We ran r2SCAN+rVV10, harmonic on MgCu2-type Pt2Sr and found that its highest phonon by r2SCAN with dispersion forces is 197 cm⁻¹, its vibrational entropy at 298 K by r2SCAN with dispersion forces is 125.1 J/(mol K), its frequency of the most imaginary phonon by r2SCAN with dispersion forces (negative, or 0 if there is none) is 0 cm⁻¹, its root-mean-square displacement of Pt along one axis at 0 K by r2SCAN with dispersion forces is 0.0309 Å, its mean force constant of Pt by r2SCAN is 151 N/m and its root-mean-square displacement of Pt along one axis at 298 K by r2SCAN is 0.078 Å.